Simulation summary

compound & functional & remark & ρ (insulator) [g/cc] & gate dielectric optical permittivity ε_opt \\
\hline
amorphous Ga2O3/GaSb & r²SCAN & a learned potential made the glass; this method failed its lab check & 4.987 & 3.396 \\